sodium indate (space group No. 166) | PBE | cell volume (hexagonal axes, Z = 3) 155.3 Å³
MgZnSe2 (space group P3m1) | r²SCAN | unit cell volume 293.1 Å³ | number of formula units Z 3 | volume per atom 24.43 Å³
chromium sulfide bromide (space group No. 59) | r2SCAN+rVV10 | unit-cell volume (6 atoms) 133.2 Å³
titanium monoxide (space group No. 189) | PBEsol | cell volume V (6 atoms) 60.80 Å³
thallium barium tin telluride (Tl2BaSnTe4) (space group No. 121) | r2SCAN+rVV10 | conventional cell volume (Z = 2) 561.8 Å³
NdN (space group Fm-3m) | revPBE+D3 | unit-cell volume (8 atoms) 134.4 Å³ | volume per atom 16.80 Å³
Ta6CN2 (space group P312) | HSE12 | volume of the conventional unit cell (Z = 1) 119.7 Å³ | volume per atom 13.30 Å³
Ru2CoNiAl4 (space group Cmmm) | PBEsol | unit cell volume (Z = 2) 198.6 Å³
MoMn (space group Cmmm) | PBEsol | unit cell volume (Z = 2) 52.86 Å³ | volume per atom 13.21 Å³
La3Pt2 intermetallic (space group No. 148) | r²SCAN | volume of the conventional unit cell (hexagonal axes) 1258 Å³ | number of atoms in the cell 45
indium gallium sulfide (InGa3S4) (space group No. 156) | PBE+D3(BJ) | volume of the conventional unit cell 180.2 Å³ | number of formula units Z 1 | volume per atom 22.53 Å³
alpha-beryllium sulfate | BLYP | unit cell volume (12 atoms) 153.2 Å³
LaAgCu intermetallic (space group No. 12) | PET-OMAD-S (machine-learned potential) | unit cell volume (12 atoms) 250.9 Å³
indium gallium aluminum oxide (InGaAl2O6) (space group No. 8) | MACE-MPA-0 (machine-learned potential) | unit cell volume 225.6 Å³ | number of formula units Z 2
lanthanum scandate (space group No. 140) | SevenNet-0 (machine-learned potential) | volume of the conventional unit cell 268.5 Å³ | number of atoms in the cell 20 | volume per atom 13.43 Å³
NiCu2Al3 (space group P4/mmm) | r2SCAN+rVV10 | unit cell volume (Z = 1) 74.34 Å³
CdGaSbS (space group No. 160) | PET-OMAD-S (machine-learned potential) | conventional cell volume (hexagonal axes) 319.0 Å³ | number of formula units Z 3
lithium zinc scandium oxide (LiZn2ScO4) (space group No. 82) | MACE-MPA-0 (machine-learned potential) | cell volume (Z = 2) 198.8 Å³
GaBAs2 (space group No. 115) | PET-OMAD-S (machine-learned potential) | cell volume (4 atoms) 71.21 Å³
tantalum niobium nitride (TaNb2N3) (space group No. 157) | HSE06 | unit-cell volume 154.6 Å³ | number of formula units Z 2
HgCdSTe (space group P3m1) | PBEsol | volume of the unit cell 118.3 Å³ | number of formula units Z 1
NiRh4 intermetallic (space group No. 71) | r²SCAN | conventional cell volume (10 atoms) 132.3 Å³
lanthanum platinum indium hydride (La2Pt2InH2) (space group No. 127) | r²SCAN | unit cell volume 262.9 Å³ | number of atoms in the cell 14
hafnium tantalum carbide (HfTaC2) (space group No. 166) | optB88-vdW | unit cell volume (hexagonal axes) 142.0 Å³ | number of atoms in the cell 12
BaSrAlNbO6 (space group I4/mmm) | r²SCAN | cell volume (40 atoms) 498.5 Å³
tungsten manganese boride (WMn2B4) (space group No. 71) | r²SCAN | conventional cell volume (Z = 2) 119.6 Å³
LaTi2Al20 intermetallic (space group No. 227) | HSE06 | unit cell volume (Z = 8) 3168 Å³
CuGa2PS2 (space group I-4m2) | revTPSS | conventional cell volume (12 atoms) 231.2 Å³
GeAs2Te4 (space group No. 160) | r2SCAN+D4 | unit-cell volume (hexagonal axes, 21 atoms) 597.9 Å³
ordered Al0.25Ga0.75 (space group No. 221) | PBE | unit-cell volume 73.27 Å³ | number of atoms in the cell 4
Ga2NP (space group P3m1) | PET-MAD-S 1.6+D3(BJ) (machine-learned potential) | unit cell volume 122.7 Å³ | number of atoms in the cell 8
Pd3CuSn4 intermetallic (space group No. 164) | PBE | volume of the unit cell 162.8 Å³ | number of formula units Z 1